First-principles data

With r2SCAN hyperfine tensors, we obtain for the NV⁻ center in diamond with Si at the back site under (+0.1, +0.1, 0)% strain (0.65% ¹³C, 6% ²⁹Si) a nuclear spin memories per defect of 0.308.